Ga2SnGeSe2 (space group No. 160) by rVV10 → C44 10.53 GPa, Poisson's ratio (Voigt–Reuss–Hill average) 0.295
Mg2AuZn3 intermetallic (space group No. 166) by PET-OMat-S (machine-learned potential) → C44 35.09 GPa, Poisson's ratio (Voigt–Reuss–Hill average) 0.296, polycrystalline longitudinal sound velocity 4.134 km/s, transverse acoustic velocity v_T in polycrystalline form 2.227 km/s, θ_D from elastic constants 286.6 K
CdSnWO6 (space group P42nm) by PET-OMAD-S (machine-learned potential) → C44 50.56 GPa, Poisson's ratio (Voigt–Reuss–Hill average) 0.340, polycrystalline longitudinal sound velocity 5.798 km/s, transverse acoustic velocity v_T in polycrystalline form 2.856 km/s, θ_D from elastic constants 412.3 K
Sc4PtZnAlGa (space group No. 160) by PET-OMat-S (machine-learned potential) → C44 21.28 GPa, Poisson's ratio (Voigt–Reuss–Hill average) 0.346, polycrystalline longitudinal sound velocity 4.599 km/s, transverse acoustic velocity v_T in polycrystalline form 2.234 km/s, θ_D from elastic constants 280.6 K
Hg7Se6Te (space group R3m) by Stillinger-Weber (force field) → C44 16.22 GPa, Poisson's ratio (Voigt–Reuss–Hill average) 0.342, polycrystalline longitudinal sound velocity 2.969 km/s, transverse acoustic velocity v_T in polycrystalline form 1.456 km/s, θ_D from elastic constants 158.6 K
potassium yttrium iron oxide KY2FeO6 (space group No. 148) by r2SCAN → C44 34.21 GPa, largest atomic spin magnetic moment 2.433 μ_B, Poisson's ratio (Voigt–Reuss–Hill average) 0.252, polycrystalline longitudinal sound velocity 5.397 km/s, transverse acoustic velocity v_T in polycrystalline form 3.106 km/s, θ_D from elastic constants 427.2 K
TiTa2W3 (space group P4/mmm) by PET-MAD-S 1.6 (machine-learned potential) → C44 51.66 GPa, Poisson's ratio (Voigt–Reuss–Hill average) 0.390, polycrystalline longitudinal sound velocity 3.998 km/s, transverse acoustic velocity v_T in polycrystalline form 1.695 km/s, θ_D from elastic constants 223.6 K
Ti2NbCu (space group Fm-3m) by HSE06 → C44 61.77 GPa, Poisson's ratio (Voigt–Reuss–Hill average) 0.320, polycrystalline longitudinal sound velocity 5.687 km/s, transverse acoustic velocity v_T in polycrystalline form 2.928 km/s, θ_D from elastic constants 391.2 K
Ba2Mg3Al intermetallic (space group No. 166) by SevenNet-0 (machine-learned potential) → C44 13.04 GPa, Poisson's ratio (Voigt–Reuss–Hill average) 0.290, polycrystalline longitudinal sound velocity 3.540 km/s, transverse acoustic velocity v_T in polycrystalline form 1.926 km/s, θ_D from elastic constants 203.4 K
HfTiAg3 intermetallic (space group No. 99) by PET-OMat-S (machine-learned potential) → C44 68.06 GPa, Poisson's ratio (Voigt–Reuss–Hill average) 0.352
lithium copper gallium selenide LiCuGa2Se4 (space group No. 121) by PET-OMAD-S (machine-learned potential) → C44 29.29 GPa, Poisson's ratio (Voigt–Reuss–Hill average) 0.308, polycrystalline longitudinal sound velocity 4.098 km/s, transverse acoustic velocity v_T in polycrystalline form 2.160 km/s, θ_D from elastic constants 256.7 K
Er2CF2 (space group No. 164) by SevenNet-0 (machine-learned potential) (remark: doubtful: it relaxed to a cell whose proportions differ from the given one's by over 8%) → C44 47.63 GPa, Poisson's ratio (Voigt–Reuss–Hill average) 0.278, polycrystalline longitudinal sound velocity 4.192 km/s, transverse acoustic velocity v_T in polycrystalline form 2.323 km/s, θ_D from elastic constants 307.3 K
Sc3AsS2 (space group No. 164) by PET-OMat-S (machine-learned potential) → C44 71.72 GPa, Poisson's ratio (Voigt–Reuss–Hill average) 0.262, polycrystalline longitudinal sound velocity 6.376 km/s, transverse acoustic velocity v_T in polycrystalline form 3.622 km/s, θ_D from elastic constants 451.4 K
Fe (space group No. 225), pressure: 2.5 GPa by PBEsol (remark: doubtful) → C44 284.4 GPa, Poisson's ratio (Voigt–Reuss–Hill average) 0.249, polycrystalline longitudinal sound velocity 7.952 km/s, transverse acoustic velocity v_T in polycrystalline form 4.599 km/s, θ_D from elastic constants 710.5 K; vs observed: Fe (Im-3m) at ambient pressure: longitudinal speed of sound = 6 km/s (polycrystal, Armco iron, commercial purity), transverse speed of sound = 3220 m/s; Fe (phase not stated) at ambient pressure: Debye temperature = 467 K (calorimetric, approximate high-temperature limit); Fe (α, Im-3m) at ambient pressure: Poisson's ratio = 0.28 (293 K)
Al2S2Te (space group I41md) by PET-OMAD-S (machine-learned potential) → C44 22.69 GPa, largest normal-mode wavenumber at the simulation cell's Brillouin-zone center 473.7 1/cm, Poisson's ratio (Voigt–Reuss–Hill average) 0.212, polycrystalline longitudinal sound velocity 4.203 km/s, transverse acoustic velocity v_T in polycrystalline form 2.541 km/s, θ_D from elastic constants 286.3 K
scandium zinc oxide Sc2ZnO4 (space group No. 160) by rigid-ion Morse (force field) → C44 70.52 GPa, Poisson's ratio (Voigt–Reuss–Hill average) 0.351, polycrystalline longitudinal sound velocity 7.577 km/s, transverse acoustic velocity v_T in polycrystalline form 3.626 km/s, θ_D from elastic constants 524.5 K